BaIrB in No. 129
functional: r²SCAN+rVV10
monolayer strain on release from the crystal: -0.2 %
interlayer distance in the bulk crystal: 9.63 Å
minimum interlayer atom–atom distance: 4.97 Å

V2Mo2O11 in No. 166
functional: r²SCAN+rVV10
monolayer strain on release from the crystal: 0.6 %
interlayer distance in the bulk crystal: 8.15 Å
minimum interlayer atom–atom distance: 3.11 Å